DFT results

Task: estimate the r2SCAN+U result for Mo2Ca3Si3O12 (No. 230).
Answer: energy above the ground-state hull 0.0 meV per atom and crystal density 4.21 g cm⁻³

Q: What does r2SCAN+rVV10 give for HgLuRbTe3 (No. 63)?
A: The energy above the ground-state hull is 3 meV per atom, the E_coh is 3.37 eV per atom, the crystal density is 6.85 g cm⁻³ and the energy of formation including the spin-orbit interaction is -1.097 eV per atom.

Task: estimate the r2SCAN+rVV10 result for diarsenic tetraiodide (No. 2).
Answer: energy above the ground-state hull 15 meV per atom, E_coh 2.15 eV per atom, crystal density 4.79 g cm⁻³ and energy of formation including the spin-orbit interaction -0.155 eV per atom

Q: What does DFT (r2SCAN) give for Ba4Cr2TaS9 (P321)?
A: The energy above the ground-state hull is 0.0 meV per atom, the E_coh is 4.92 eV per atom, the crystal density is 4.82 g cm⁻³ and the energy of formation including the spin-orbit interaction is -1.815 eV per atom.

Task: estimate the r2SCAN+rVV10 result for SrSbS3 (No. 12).
Answer: energy above the ground-state hull 155 meV per atom, E_coh 3.85 eV per atom, crystal density 3.77 g cm⁻³ and energy of formation including the spin-orbit interaction -1.047 eV per atom

Q: What does r2SCAN+U give for NpCe2O6 (No. 164)?
A: The energy above the ground-state hull is 0.0 meV per atom and the crystal density is 8.44 g cm⁻³.

Q: What does r2SCAN+rVV10 give for UY2Rb3Te6 (No. 12)?
A: The energy above the ground-state hull is 2 meV per atom, the E_coh is 4.20 eV per atom, the crystal density is 5.29 g cm⁻³ and the energy of formation including the spin-orbit interaction is -1.502 eV per atom.

Task: estimate the r2SCAN+U+rVV10 result for VPbI4 (No. 12).
Answer: energy above the ground-state hull 33 meV per atom, crystal density 5.59 g cm⁻³ and energy of formation including the spin-orbit interaction -0.667 eV per atom